Simulation summary

Compound  Symmetry  Case  Functional  Result
Ag₂In₂SeTe₃  C2, No. 5  -  MACE-MPA-0 (machine-learned potential)  bulk modulus 37 GPa
ordered Mg₀.₈Cd₀.₂Te (11-20) surface  R3m, No. 160  6.8 Å film  HSE06  average nearest-neighbor distance ⟨d_NN⟩ 2.747 Å; slab thickness between the outermost nuclei 5.020 Å; shortest nearest-neighbor distance 2.720 Å
C6H4BrNO  P21/c  at 6 GPa  LDA  average electron effective mass 2.88 m_e
Y₃Si₂  R-3m, No. 166  -  rVV10  lowest ω_opt(Γ) (< 0 if imaginary) 73.13 cm-1